DFT results

| crystal | case | method | remark | formation energy in charge state +2 [eV] | formation energy in charge state +1 [eV] | formation energy in charge state 0 [eV] | formation energy in charge state -1 [eV] | formation energy in charge state -2 [eV] |
|---|---|---|---|---|---|---|---|---|
| amorphous TeO2 | C on O's site, mean over sites, Fermi level at the valence band's top, against graphite and O2 molecules | r2SCAN meta-GGA | the same calculation in HSE06 failed its lab check; a learned potential made the glass | -0.31 | 1.68 | 2.99 | 4.98 | 6.61 |